r2SCAN gives Dy3AlC (space group #221) a pressure coefficient of the highest-frequency mode of -5.0 cm-1/GPa, a mode Grüneisen parameter γ of the highest optical phonon of -1.57, a min. Grüneisen γ (modes ≥ 50 cm-1) of -1.57 and a volumetric elastic modulus of 85 GPa.
r2SCAN+rVV10 predicts that Li(O2)4 (space group #166) has a pressure coefficient of the highest-frequency mode of -0.2 cm-1/GPa, a mode Grüneisen parameter γ of the highest optical phonon of 0.00, a min. Grüneisen γ (modes ≥ 50 cm-1) of -0.01 and a volumetric elastic modulus of 23 GPa.
r2SCAN predicts that Pt2CdZn (space group #123) has a pressure coefficient of the highest-frequency mode of 2.5 cm-1/GPa, a mode Grüneisen parameter γ of the highest optical phonon of 2.06, a min. Grüneisen γ (modes ≥ 50 cm-1) of 2.06 and a volumetric elastic modulus of 175 GPa.
r2SCAN gives Ga3AlN4 (space group #8) a pressure coefficient of the highest-frequency mode of 4.4 cm-1/GPa, a mode Grüneisen parameter γ of the highest optical phonon of 1.23, a min. Grüneisen γ (modes ≥ 50 cm-1) of -0.2 and a volumetric elastic modulus of 201 GPa.
r2SCAN predicts that Cr3IrN (space group #221) (remark: In frozen waves, with the same functional and other k-points, the mode nearest to the one at 153 cm⁻¹ lies at 164, so that frequency is doubtful) has a pressure coefficient of the highest-frequency mode of 6.0 cm-1/GPa, a mode Grüneisen parameter γ of the highest optical phonon of 1.85, a min. Grüneisen γ (modes ≥ 50 cm-1) of 1.38 and a volumetric elastic modulus of 197 GPa.
r2SCAN+rVV10 predicts that BaAg2SnSe4 (space group I222) has a pressure coefficient of the highest-frequency mode of 5.0 cm-1/GPa, a mode Grüneisen parameter γ of the highest optical phonon of 0.72, a min. Grüneisen γ (modes ≥ 50 cm-1) of -0.19 and a volumetric elastic modulus of 34 GPa.
r2SCAN gives MoO3 (space group #33) a pressure coefficient of the highest-frequency mode of -1.6 cm-1/GPa, a mode Grüneisen parameter γ of the highest optical phonon of -0.04 and a volumetric elastic modulus of 27 GPa.
r2SCAN+U predicts that Ni2Co3O8 (space group #2) (remark: In frozen waves, with the same functional and other k-points, the mode nearest to the one at 129 cm⁻¹ lies at 149, so that frequency is doubtful) has a pressure coefficient of the highest-frequency mode of 5.3 cm-1/GPa, a mode Grüneisen parameter γ of the highest optical phonon of 1.20, a min. Grüneisen γ (modes ≥ 50 cm-1) of -5.6 and a volumetric elastic modulus of 160 GPa.